Calculated properties

r2SCAN predicts that TaMoS4 (P-6m2, no. 187) has a V/N of 19.8 Å³ per atom.